Task: estimate the DFT (r2SCAN) result for Sr2ZnIn2 (C2/m).
Answer: Sr 4d projected DOS at the Fermi level (states/eV per Sr atom) 0.62, Zn 3d projected DOS at the Fermi level (states/eV per Zn atom) 0.010, In 5s projected DOS at the Fermi level (states/eV per In atom) 0.031 and In 5p projected DOS at the Fermi level (states/eV per In atom) 0.94

Q: What does r2SCAN+U give for Sr₂La₃CoFe₄O₁₅ (R3m)?
A: The Sr 4d projected DOS at the Fermi level (states/eV per Sr atom) is 0.001, the La 5d projected DOS at the Fermi level (states/eV per La atom) is 0.001, the La 4f projected DOS at the Fermi level (states/eV per La atom) is 0.001, the Co 3d projected DOS at the Fermi level (states/eV per Co atom) is 0.039, the Fe 3d projected DOS at the Fermi level (states/eV per Fe atom) is 0.053 and the O 2p projected DOS at the Fermi level (states/eV per O atom) is 0.051.

Task: estimate the DFT (r2SCAN) result for NaYNiH6 (F-43m).
Answer: Y 4d projected DOS at the Fermi level (states/eV per Y atom) 0.14, Ni 3d projected DOS at the Fermi level (states/eV per Ni atom) 0.15 and H 1s projected DOS at the Fermi level (states/eV per H atom) 0.020

Task: estimate the DFT (r2SCAN) result for Rb₃CaAs₂O₆ (P3̄m1).
Answer: Ca 3d projected DOS at the Fermi level (states/eV per Ca atom) 0.18, As 4s projected DOS at the Fermi level (states/eV per As atom) 0.30, As 4p projected DOS at the Fermi level (states/eV per As atom) 0.45 and O 2p projected DOS at the Fermi level (states/eV per O atom) 0.42